* Ag2Ga2STe3 in C2, at 4.5 GPa: DFT-HSE06 longest distance from Ga to its first shell of neighbours 2.580 Å, change in volume -8.079 %